Calculated properties

[hybrid DFT (HSE06)] α-quartz GeO2 (P3121, No. 152), fluorine replacing oxygen next to an oxygen-site vacancy (remark: F_O–v_O(+3) may not be converged): E_b (energy cost of separating the pair) for Fermi level at the host's own trapped hole's level = -0.45 eV
[DFT (r2SCAN)] Cs2IrTe3O12 (C2/m), at 300 K: intragranular κ_lat along the a axis (grain size 100 nm) = 2.2 W/m·K, intragranular κ_lat along the b axis (grain size 100 nm) = 2.6 W/m·K, phonon thermal conductivity in the c direction inside one 100 nm grain = 2.4 W/m·K